DFT results

## Mg5Zr3Ta [Imm2]
SG4 results
unit cell volume: 389.0 Å³
number of atoms in the cell: 18

## VMnRuGa [P4mm]
DFT (r2SCAN) results
unit cell volume: 54.44 Å³
number of atoms in the cell: 4
volume per atom: 13.61 Å³

## Al3Hf2C2N3 [Imm2]
MACE-MPA-0 (machine-learned potential) results
cell volume (20 atoms): 208.9 Å³

## triclinic Li2Sn2BrCl5 [P1, No. 1]
DFT-PBEsol results
volume of the conventional unit cell (10 atoms): 246.6 Å³

## dolomite-type BaTi(BO3)2 [R-3, No. 148]
DFT (r2SCAN) results
unit-cell volume (hexagonal axes): 360.9 Å³
number of atoms in the cell: 30

## orthorhombic Zr2TiN3 [Immm, No. 71]
PET-OMAD-S (machine-learned potential) results
volume of the unit cell (Z = 2): 132.2 Å³

## monoclinic ScTaO4 [P21, No. 4]
SevenNet-0 (machine-learned potential) results
unit cell volume: 133.9 Å³
number of formula units Z: 2

## tetragonal Pt5B [I4/mmm, No. 139]
PET-OMat-S (machine-learned potential) results
unit cell volume: 175.7 Å³
number of formula units Z: 2
volume per atom: 14.64 Å³